formula, space group, case, functional, remark, result
C₁₄H₁₀N₄S₄, No. 12, -, r2SCAN+D3(BJ), -, V/N 10.8 Å3/atom
Y₆Bi₂O₆Te, No. 139, -, "r2SCAN, from the optical spectrum", -, intraband plasma frequency 3.94 eV
Ca₂ZnPN, No. 11, temperature: 300 K, r2SCAN meta-GGA, -, phonon thermal conductivity 5.2 W/m·K; phonon thermal conductivity of the isotopically pure crystal 5.3 W/m·K; lattice thermal conductivity κL for 100 nm grains 3.5 W/m·K; lattice contribution to the thermal diffusivity 2.7 mm²/s; CV per unit volume 1.94 MJ/(m³ K); heat-capacity-weighted anharmonic linewidth-to-frequency ratio in percent 1.7
Zr₂TiSi₂, No. 127, -, PBEsol+DMFT, -, largest paramagnetic-state d-shell local moment at long times 0.404 μB; maximum instantaneous local moment of a d shell 1.657 μB; quasiparticle mass renormalisation 1.196
cubic AlAs(110)/tetragonal CuInSe₂(110) heterojunction, -, -, r2SCAN+rVV10 with HSE06 band edges, -, VBO (AlAs relative to CuInSe₂) -0.28 eV
wurtz-stannite Ag₂ZnSiS₄, -, -, r2SCAN meta-GGA, -, ⟨ħω_LO⟩ 36 meV
V2O2F3, P-1, -, r2SCAN+U, -, DOS effective mass md* of the conduction band 6.6 m_0; CB effective density of states at 300 K 4.2e+20 per cm³; gap to the next-higher conduction band in the same spin channel 0.00 eV; separation between the spin-up and spin-down conduction band minima 1.15 eV; effective mass (holes) 4.0 m_0; density of states effective mass of holes 2.8 m_0
MgPdTe, F-43m, -, r2SCAN meta-GGA, -, reflectance (λ = 450 nm) 34 %; reflectance (λ = 550 nm) 34 %; reflectance (λ = 633 nm) 33 %; reflectance (λ = 650 nm) 33 %
La₅Si₃C, No. 193, -, r2SCAN meta-GGA, -, real relative permittivity (n² − k²) at 633 nm 8.5; ε″(633 nm) 16
NASICON-type RbSn₂(PO₄)₃, -, "O-site N (N_O), Wyck. 18f, x/a = 0.09, y/b = 0.86, z/c = 0.7", r2SCAN with HSE06 band edges, -, number of singly occupied orbitals in the +1 charge state 2; number of singly occupied orbitals in the 0 charge state 1; number of singly occupied orbitals in the -1 charge state 0.00
CoIrGaAl, F-43m, 193Ir Mössbauer spectrum, r2SCAN meta-GGA, -, δ(Ir) relative to metallic Ir 0.11 mm/s
MnPd₁₀, No. 12, -, GGA-PBEsol, -, total magnetic moment per atom 0.45 μ_B/atom
hexagonal LaCu₂(0001)/orthorhombic PbO(100) stack, -, -, r2SCAN+rVV10, this method failed a lab check: work of separation, work of interfacial separation 0.710 J/m^2
Hg₂CdS₃, No. 9, S vacancy (V_S), the study of a defect in DD-RSH-CAM (with r2SCAN+rVV10's lattice and size correction), -, ΔE between deepest V_anion level and nearest band edge (DD-RSH-CAM) 0.08 eV; DD-RSH-CAM donor ionization energy 0.08 eV
Gd₂VZnAs₂O₂, No. 115, -, r2SCAN meta-GGA, -, mean Bader charge on gadolinium atoms 2.03 e; mean Bader charge on vanadium atoms 1.00 e; mean Bader charge on zinc atoms 0.34 e; mean Bader charge on arsenic atoms -1.34 e; mean Bader charge on oxygen atoms -1.37 e
Sc₃Ru₃GeAs₂, No. 189, -, r2SCAN meta-GGA, -, rigidity modulus 89.0 GPa; tensile modulus 226 GPa; Poisson ratio (ν) 0.27; ρ 7.55 g/cm3; hydrostatic bulk modulus 166 GPa; universal anisotropy 0.01